Computed values

Crystal; Space group; Functional; Result
MgRh2B2; I4/mmm; TM; "unit cell volume 115.0 Å³; number of atoms in the cell 10"
AlInP₂; P4̄m2; GGA-PBE; "unit cell volume 93.62 Å³; number of formula units Z 1"